First-principles data

VRh2Ir in Amm2 was studied in r2SCAN meta-GGA, where its permittivity at 633 nm (ε1) equals 6.5 and its permittivity at 633 nm (ε2) equals 64.
MnO4 in P2/m (AFM, alternating (100) planes) was studied in rev-vdW-DF2, where its volume equals 10.4 Å³ per atom.
Within r2SCAN meta-GGA, YAu2Ge2 in I4/mmm is found to have an interband ε2 (0.5 eV) of 28, an interband ε2 (0.75 eV) of 30, an interband ε2 (1 eV) of 36, an interband ε2 (1.25 eV) of 27, an interband ε2 (1.5 eV) of 20 and an interband ε2 (2 eV) of 17.
Within r2SCAN+rVV10, PdSiSeS2 in C2/m is found to have an electron density of states mass of 1.1 m_e, an effective density of conduction states at 300 K of 2.9e+19 per cm³, a distance to the next conduction band of 0.25 eV, a hole mass of 2.1 m_e, a hole density of states mass of 2.7 m_e and an effective density of valence states at 300 K of 1.1e+20 per cm³.
Within r2SCAN meta-GGA, MgZrAu2 in Fm-3m is found to have a unscreened plasma energy of free electrons of 5.32 eV, a lowest plasmon of 11.89 eV, a plasmonic quality −ε1/ε2 at 633 nm of 0.16, a sunlight absorbed by an opaque piece of 43 %, a daylight through a 10 nm film of 40 % and a mean interband ε2 from 800 to 2500 nm of 27.
CaCu9Ge4 in I4/mcm was studied in r2SCAN meta-GGA, where its absorption of a small sphere in water (400 to 700 nm) equals 15 μm²/μm³ and its absorption of a small sphere in water (700 to 1350 nm) equals 3.3 μm²/μm³.
Within r2SCAN meta-GGA, ZrIrAl in P-62m is found to have a states at Fermi level with spin-orbit coupling of 0.55 per eV per atom and a cohesive energy with spin-orbit coupling of 6.19 eV/atom.
Ba3Ag3Sn in C2/m was studied in r2SCAN meta-GGA, where its mean Bader charge (Ba) equals 1.19 e, its mean Bader charge (Ag) equals -0.88 e and its mean Bader charge (Sn) equals -0.95 e.
PtO2(O2) in C2/m was studied in r2SCAN+rVV10, where its elastic constant (C11) equals 208 GPa, its elastic constant (C12) equals 56.3 GPa, its elastic constant (C13) equals 14.7 GPa, its elastic constant (C22) equals 204 GPa, its elastic constant (C23) equals 13.5 GPa and its elastic constant (C33) equals 26.0 GPa.
Y6LuScO2 in Fm-3m was studied in HSE06 hybrid DFT, where its energy of formation equals -1.09 eV per atom.
Ba2PtIrN2 in Pmmm was studied in r2SCAN meta-GGA, where its nearest neighbours (Ir–N) equals 1.89 Å, its nearest neighbours (Pt–N) equals 1.92 Å and its nearest neighbours (Ba–N) equals 2.86 Å.
Dilute-limit Cu incorporation in Nb3B2 in P4/mbm was studied in r2SCAN meta-GGA (remark: it replaces B), where its heat of solution at saturation equals 1.02 eV and its change of volume equals 7.7 Å³ per solute atom.